- Cl6MnRbV(11-20) [P312, no. 149], slab thickness = 12.6 Å: PBEsol surface energy 0.18 J/m²
- CoGdSi2(001) [Cmcm, no. 63], CoGdSi2 termination above CoGdSi2: r2SCAN moment within spheres of topmost atoms (Gd) 7.09 μB
- Nb2TaTi4 [P-1, no. 2]: r2SCAN bulk modulus 137 GPa
- As4In6PSb [P3m1, no. 156]: WC energy of formation -0.16 eV per atom
- Ba2In2Sn5 [P4/mmm, no. 123], 119Sn Mössbauer spectroscopy: r2SCAN mean isomer shift against CaSnO3 or SnO2 2.59 mm/s
- Co6W7 [R-3m, no. 166], (10-10)-plane biaxial strain: -2.4%: PBEsol volume 12.5 Å³ per atom
- Ca3Li4N6Si2 [C2/m, no. 12], at T = 300 K: r2SCAN lattice thermal conductivity 4.3 W/(m K), isotopically pure lattice thermal conductivity 4.4 W/(m K), lattice thermal conductivity in 100 nm grains 3.5 W/(m K), lattice thermal diffusivity 1.7 mm²/s, isochoric heat capacity 2.60 MJ/(m³ K), heat capacity weighted anharmonic linewidth percent of frequency 2.3
- ordered Ba1.5Ca0.5Ge [Ibam, no. 72]: HSE06 + SOC undoped conductivity over relaxation time (c, 300 K) 0.0024 ×10¹⁸ per Ω m s, undoped conductivity over relaxation time (c, 600 K) 0.15 ×10¹⁸ per Ω m s, undoped conductivity over relaxation time (c, 900 K) 0.78 ×10¹⁸ per Ω m s
- ordered Hf0.5Zr0.5Se3 [Pm, no. 6]: LAK calculated band gap 0.81 eV
- O4VZr [P21/c, no. 14]: HSE06 electronic permittivity 5.79, refractive index 2.41, birefringence 0.074, reflectance below the gap 0.171, electronic polarisability 9.95 Å³ per formula unit
- AlLuSe4Zn [I-4, no. 82], at 1 GPa: PET-OMAD-S (machine-learned potential) volume 23.3 Å³ per atom
- O12Re2Sr4Zn [R-3m, no. 166]: HSE06 calculated least direct gap 3.30 eV, calculated band gap with spin-orbit coupling 3.24 eV, calculated least direct gap with spin-orbit coupling 3.24 eV